Calculations on AgScTe2 (P3m1) with r2SCAN+rVV10 yield a formation energy from the elements of -0.88 eV atom⁻¹.
Calculations on orthorhombic Ni2Sc3Zr (Pmc2_1, #26) with r²SCAN yield a Re(ε) at 633 nm of 3.2 and an optical dielectric constant (imaginary part, 633 nm) of 19.
With r²SCAN, we obtain for orthorhombic Ag3Al2Sr (Pnma, #62) a magnitude of CQ(Al) of 3.21 MHz and a max. NQR freq. (Al) of 0.902 MHz.
Calculations on tetragonal BaO7Rb2U2 (I4/mmm, #139) with r2SCAN+U yield a NN U–O separation of 1.98 Å, a NN Rb–O separation of 2.84 Å and a NN Ba–O separation of 2.95 Å.
Calculations on Fe10CoPd (C2/m) (+1% uniaxial strain along [010]) with GGA-PBEsol yield a density of electronic states g(E) within roughly 0.4 eV on either side of the Fermi level of 0.853 states/eV per atom, a spin polarization around the Fermi energy of -8.43 %, a largest local spin magnetic moment μ_spin of 2.720 μ_B, a strain energy of 0.507 meV atom⁻¹ and a uniaxial tensile stress (negative in compression) of 1.393 GPa.
With r²SCAN, we obtain for orthorhombic CaPd6Sb6Sr2Ti3 (Fdd2, #43) a calculated density of 7.07 g/cm^3, a decomposition energy ΔEd (compound minus competing phases) of 43 meV atom⁻¹ and a cohesive energy of 4.10 eV atom⁻¹.
With r2SCAN+rVV10, we obtain for Ba2RhN (P4/mmm) a spectral extent of optical hyperbolicity of 0.17 eV and an average interband dielectric loss factor ε″ over the 800–2500 nm band of 11.
With r2SCAN+U, we obtain for rock-salt manganese(II) oxide a calculated Eg (direct) of 2.70 eV.
Calculations on tetragonal ordered Si0.5Ge0.5 (P-4m2, #115) with HSE yield a calculated E_gap of 0.93 eV. Experimentally, Si0.5Ge0.5 (alloy, amorphous) has an optical gap of 1.45 eV (film, hydrogenated a-Si,Ge:H, about 50 at.% Ge, glow discharge, Tauc plot).
Calculations on the (110) face of tetragonal O12W4Zr (I4/mmm, #139) (terminated by O over 2 W and, on the other side, terminated by 4 O over ZrW2O2) with r²SCAN yield an average surface formation energy of 1.42 J/m^2 and an average isotropic surface stress (positive = tensile) of -0.2 N/m.
Calculations on monoclinic Au2IrSe6W (C2/m, #12) with r2SCAN+rVV10 yield a mean atomic volume of 23.3 Å³ per atom.
With r²SCAN, we obtain for tetragonal Ba2Cu3PdSn4 (P-4m2, #115) an unscreened Drude plasma frequency ħω_p of 4.61 eV, a lowest of the three principal unscreened plasma energies of 2.51 eV, a ħω of the lowest plasmon of 11.55 eV, a quasi-static Q_LSPR (−ε1/ε2) at 633 nm of 0.78, an absorptance averaged over the solar spectrum in the opaque limit of 39 % and a VLT (10 nm film) of 45 %.
Calculations on tetragonal Ba4C2CuNaO10 (I-42m, #121) with r2SCAN with spin–orbit coupling yield an electrical conductivity per relaxation time σ/τ of the undoped material at 900 K of 0.00076 ×10¹⁸ per Ω m s.
Calculations on hexagonal AlCoDy3S7 (P6_3, #173) with r2SCAN shifted to the HSE06 gap yield a static refractive index n(0) of 2.50, an ε_inf of 6.27, an index of refraction at 589 nm of 2.88, a birefringence in the long-wavelength limit of 0.103, a 589 nm birefringence of 0.759 and an energy at which direct absorption first reaches 1 per micrometre of 2.11 eV.
Calculations on tetragonal O6ScTaTi (P4_2nm, #102) with r²SCAN (remark: has imaginary modes) yield a most negative phonon frequency of -27 cm⁻¹ and an upper limit of the phonon spectrum of 841 cm⁻¹.
With HSE, we obtain for tetragonal dihafnium silicide (I4/mcm, #140) (-1.5% uniaxial strain along [100]) a calculated E_gap of 0.00 eV.